{"compound": "HgSbP", "space_group": "P3m1", "system": "(11-20) surface, 5.8 Å film", "method": "PBEsol+D3", "surface electron affinity [eV]": 3.9}